Calculated properties

formula & symmetry & system & method & remark & result \\
\hline
Pt$_2$Y$_3$Si$_4$ & C2/m & - & r²SCAN & - & volume-normalised absorption cross-section of a small spherical particle in water over 400–700 nm 19 μm²/μm³; volume-normalised absorption cross-section of a small spherical particle in water over 700–1350 nm 6.8 μm²/μm³ \\
AgLaSe$_2$ & Cc & - & r2SCAN+rVV10 & - & effective hole mass parallel to b 0.50 mₑ; m$_h$* (6° from a) 0.55 mₑ; hole effective mass at 6° from the normal to the ab plane 1.9 mₑ \\
zinc-blende manganese(II) selenide (100) & F$\bar{4}$3m & outermost layer half a plane of Mn, subsurface Se, from the bulk band edges & HSE & - & surface electron affinity 4.75 eV \\
low-cristobalite gallium orthophosphate & - & - & r²SCAN & signs depend on the cell's orientation & piezoelectric coefficient e14 -0.30 C/m²; piezoelectric coefficient e25 -0.33 C/m²; piezoelectric coefficient e36 -0.07 C/m² \\
FeSi2 & Cmce & Si vacancy, site 16g at 0.13 0.23 0.45, in the growth that favours it most & r2SCAN with HSE06 band edges & further charges may be stable & formation energy (charge 0, Fermi level at VBM) 2.81 eV; formation energy (charge -1, Fermi level at VBM) 3.07 eV; formation energy (charge -2, Fermi level at VBM) 3.76 eV; formation energy (charge -3, Fermi level at VBM) 4.67 eV; formation energy (charge -4, Fermi level at VBM) 5.60 eV \\
CdNi$_2$Ca & R$\bar{3}$m & - & GGA-PBEsol & without LO-TO splitting & highest-frequency Γ mode without LO–TO splitting 249 1/cm \\
CoZnF$_4$ & P2$_1$/c & 300 K & r2SCAN+U & - & a-axis lattice thermal conductivity 7.5 W/m-K; LTC along the b-axis 6.7 W/m-K; lattice thermal conductivity along the c axis 7.9 W/m-K \\
SnRhZr & P$\bar{6}$2c & isolated Al solute atom & r²SCAN & it replaces Sn; with a chemical potential of -0.77 eV for the replaced atom & ΔH$_{sol}$ (elemental solute reference) -1.03 eV \\
Cu2Ti3Sb(PO4)6 & R3 & - & r2SCAN+U & - & formation energy -2.44 eV/atom \\
Fe$_6$IrPt & P4/mmm, tetragonal & - & r²SCAN & - & volume dependence of the magnetic moment, ∂ln m/∂ln V 0.37; bulk modulus B 209 GPa \\
La2IrGaSb & P4/mmm & on the lattice of La2CoGaSb & vdW-DF-cx & - & electronic DOS in a window of about ±0.2 eV centered on the Fermi energy 0.449 states/eV per atom \\
Sc$_5$Si$_3$ (10$\bar{1}$0) & P6$_3$/mcm & outermost layer Sc, subsurface Sc and Si and, on the other side, outermost layer ScSi, subsurface Sc & r²SCAN & - & average surface formation energy 1.63 J m⁻²; average tensile surface stress (τ$_{11}$ + τ$_{22}$)/2 0.7 N/m \\